Computed values

Calculations on monoclinic Na4O5S in P21, no. 4 with r2SCAN+rVV10 yield a unit cell volume of 279.2 Å³ and a number of formula units Z of 2.
With r²SCAN, we obtain for trigonal InBiTeO6 in P312, no. 149 a unit-cell volume (Z = 1) of 124.4 Å³ and a volume per atom of 13.82 Å³.